First-principles data

Within r2SCAN, TaVMoP3 (space group P3m1, #156) is found to have a unit cell volume of 87.03 Å³ and a number of formula units Z of 1. Mg4Pd7Pt (space group P-1, #2) was studied in r2SCAN, where its unit cell volume (12 atoms) equals 186.0 Å³. Within WC, TlGeSbBr6 (space group P312) is found to have a volume of the conventional unit cell (9 atoms) of 315.7 Å³ and a volume per atom of 35.07 Å³. TiGeO4 (space group Cmmm) was studied in rigid-ion Morse (force field), where its volume of the conventional unit cell equals 119.1 Å³ and its number of formula units Z equals 2. Hf2MnIr2NiAl2 (space group P-4m2) was studied in PBEsol, where its cell volume V (8 atoms) equals 116.4 Å³. Within PBEsol, Rb2PdC2 (space group P-3m1, #164) is found to have a unit cell volume (Z = 1) of 129.2 Å³. YAlO3 (space group Pnma, #62) was studied in PBEsol, where its conventional cell volume (Z = 4) equals 202.6 Å³ and its volume per atom equals 10.13 Å³. Ca2Ti2SnO8 (space group C2/m) was studied in r2SCAN+rVV10, where its cell volume equals 332.0 Å³, its number of atoms in the cell equals 26 and its volume per atom equals 12.77 Å³. B2 TiAu was studied in LDA (remark: doubtful), where its unit-cell volume (Z = 1) equals 32.51 Å³ and its volume per atom equals 16.26 Å³. NiPt (space group Amm2) was studied in r2SCAN, where its unit cell volume equals 159.7 Å³, its number of atoms in the cell equals 12 and its volume per atom equals 13.30 Å³. Within r2SCAN+rVV10, AuTe2Cl (space group Cmcm, #63) is found to have a volume of the conventional unit cell of 426.9 Å³ and a number of atoms in the cell of 16. Ca3Cu2O5 (space group Immm, #71) was studied in r2SCAN, where its volume of the unit cell (20 atoms) equals 242.0 Å³. Within rev-vdW-DF2, GeSb2Se4 (space group R-3m, #166) is found to have a unit cell volume (hexagonal axes) of 528.5 Å³ and a number of formula units Z of 3. Within PET-MAD-S 1.6 (machine-learned potential), Sc3TiIr4 (space group P4/mmm, #123) is found to have a cell volume V (Z = 1) of 130.3 Å³ and a volume per atom of 16.28 Å³. Within MACE-MPA-0+D3(BJ) (machine-learned potential), RbBa4Sb3O (space group I4/mcm, #140) is found to have a unit cell volume of 1271 Å³ and a number of atoms in the cell of 36. CuScSnTe3 (space group P21/m, #11) was studied in r2SCAN+rVV10, where its volume of the conventional unit cell equals 326.0 Å³ and its number of formula units Z equals 2. Mg5HgSe4Te2 (space group P3m1) was studied in SevenNet-0 (machine-learned potential), where its cell volume V (Z = 1) equals 358.6 Å³. Within BEEF-vdW, Au6In2Sn (space group C2/m, #12) is found to have a unit cell volume of 381.9 Å³, a number of atoms in the cell of 18 and a volume per atom of 21.21 Å³. Within PET-MAD-S 1.6 (machine-learned potential), AuInS3 (space group C2/c) is found to have a unit cell volume (Z = 4) of 443.2 Å³. Ba2ZrSeS3 (space group Immm, #71) was studied in r2SCAN+rVV10, where its conventional cell volume (Z = 2) equals 403.9 Å³. Within r2SCAN, CaSe (space group P63/mmc) is found to have a unit cell volume of 106.2 Å³ and a number of atoms in the cell of 4. Within PBE+U, MgMnSnO4 (space group Imma) is found to have a volume of the conventional unit cell (Z = 4) of 349.2 Å³ and a volume per atom of 12.47 Å³. In2GaAl3As6 (space group Cm) was studied in r2SCAN, where its unit cell volume (Z = 2) equals 590.0 Å³ and its volume per atom equals 24.58 Å³. CaPbI4 (space group P2/m, #10) was studied in PBE+D3(BJ), where its unit cell volume (Z = 1) equals 244.2 Å³.